First-principles data

When Na7EuBe8GeO4(AsO4)7 (space group C2) is calculated with r2SCAN (remark: the magnetic order is undecided), the total magnetic moment is 6.99 μB/formula unit.
We ran r2SCAN on PtAu2O5 (space group P21/m) and found that its total magnetic moment is 0.00 μB/formula unit.
We ran r2SCAN on Mn3Co4Sn2 (space group P-3m1) (remark: another spin order may be lower) and found that its total magnetic moment is 14.82 μB/formula unit.
When ZnSi3As2 (space group I-4m2) is calculated with r2SCAN+D4, the total magnetic moment is 0.00 μB/formula unit.
When triplite-type Co2(PO4)F is calculated with r2SCAN+U, the total magnetic moment is 0.00 μB/formula unit.
We ran r2SCAN on PbSb2O6 (space group P-31m) and found that its total magnetic moment is 0.00 μB/formula unit.
When SrAlGe (space group P-6m2) is calculated with PBE, the total magnetic moment is 0.00 μB/formula unit.
We ran rMS-RPBEl on K2TiCl5 (space group P4/mmm) (remark: another spin order may be lower) and found that its total magnetic moment is 1.00 μB/formula unit.
When RbLuF4 (space group P4/mmm) is calculated with PBE, the total magnetic moment is 0.00 μB/formula unit.
When CrReB4 (space group Pmma) is calculated with r2SCAN, the total magnetic moment is 0.00 μB/formula unit.
When PbFeO(BO3) (space group Pnma) is calculated with r2SCAN+U, the total magnetic moment is 0.00 μB/formula unit.
We ran r2SCAN on Ta6V8Ge3C10As3 (space group Pm) (remark: the magnetic order is undecided) and found that its total magnetic moment is 1.03 μB/formula unit.
We ran r2SCANh on Ge2SbP3 (space group Pnma) and found that its total magnetic moment is 0.00 μB/formula unit.
When Hf2Mo3Zn (space group P4/mmm) is calculated with r2SCAN, the total magnetic moment is 0.00 μB/formula unit.
We ran HSE06 on CrPd2Au6 (space group C2/m) (remark: not the ground state) and found that its total magnetic moment is 4.49 μB/formula unit.
When Ti3Fe2Ag (space group P4/mmm) is calculated with r2SCAN, the total magnetic moment is 0.00 μB/formula unit.
When Rb2EuCl5 (space group Pnma) is calculated with r2SCAN+rVV10, the total magnetic moment is 6.0 μB/formula unit.
We ran r2SCAN on Hf3MnPd2 (space group P4mm) (remark: another spin order may be lower) and found that its total magnetic moment is 3.26 μB/formula unit.
We ran PBE on KFeSe2 (space group C2/c) and found that its total magnetic moment is 0.00 μB/formula unit.
When Ag7Mg3Co7Pt3Au6O26 (space group R3) is calculated with r2SCAN+U, the total magnetic moment is 0.00 μB/formula unit.
We ran r2SCAN on NbGe3 (space group Cmcm) and found that its total magnetic moment is 0.00 μB/formula unit.
We ran r2SCAN on Mn8CoPt7 (space group I4/mmm) and found that its total magnetic moment is 0.70 μB/formula unit.
We ran r2SCAN on NbV2 (space group Fd-3m) and found that its total magnetic moment is 0.00 μB/formula unit.
We ran r2SCANh on Ca2Sn2Ge3O12 (space group I41/acd) and found that its total magnetic moment is 0.00 μB/formula unit.